Heusler MgPd2Sb by r²SCAN => formation energy from the elements -0.59 eV atom⁻¹
Pt3Ga electrode on a-HfSiO4 by r²SCAN (remark: a learned potential made the glass) => vacuum work function of the separated metal slab 5.05 eV, unrelaxed work of adhesion 0.733 J/m2
ordered Mg2.5Zn0.5RhIn (P4/mbm) by r²SCAN => mean Bader charge on magnesium atoms 1.45 e, mean Bader charge on rhodium atoms -2.41 e, mean Bader charge on zinc atoms -1.60 e, mean Bader charge on indium atoms -0.42 e
Sc2In3 (P4/m), (100) surface, 17.7 Å film by r²SCAN => γ_surf 1.06 J/m2
ScZr4Zn (C2/c) by r²SCAN => bare Drude plasma energy 2.24 eV, smallest principal value of unscreened ħω_p 2.12 eV, lowest-energy plasmon 15.63 eV, plasmonic quality factor −ε_1/ε_2 at 633 nm 0.23, solar absorptance at zero transmittance 37 %, luminous transmittance of a 10 nm thick film 21 %
C6H7NO2S (Pc) by r2SCAN+rVV10 shifted to the HSE06 gap => index of refraction at 589 nm for light polarized 18° from the c-axis 1.70, index of refraction for b-polarized light (589 nm) 1.78, refractive index at 589 nm for light polarized at 36° to a 1.91
Cs6HBr5 (C2/m) by HSE => computed band gap 4.16 eV
C5H3AgN6 (P2_1/c) by HSE => computed minimum vertical gap between the valence and conduction bands 3.03 eV, computed electronic band gap E_g with SOC included 2.55 eV
FeNbO4 (I-4m2) by r2SCAN+U => DOS effective mass m_d* of the conduction band 1.6 m₀, effective density of states in the conduction band at 300 K 5.1e+19 cm^-3, energy offset of the next same-spin conduction band 0.96 eV, effective mass of holes 2.2 m₀, m*_DOS,h 2.6 m₀, N_V (300 K) 1e+20 cm^-3
As2TeSeI2 (Pm) by r2SCAN+rVV10 => b-axis electron effective mass 0.17 m₀, electron effective mass at 5° from [10−1] 0.29 m₀, electron effective mass at 6° from [101] 1.7 m₀
Cr4N (Cmmm), at 7.5 GPa by GGA-PBEsol => average volume per atom 9.9 Å3/atom
Pr5Bi4Te (I4/m) by r2SCAN, for the best-conducting or the mean polarisation => lowest plasmon energy ħω_p (highest-conductivity or averaged polarization) 0.75 eV